monoclinic Mn2FeCo (No. 8) by r2SCAN => cell volume V (8 atoms) 80.79 Å³, volume per atom 10.10 Å³
beta-NiMn by MEAM (force field) => cell volume V (2 atoms) 23.36 Å³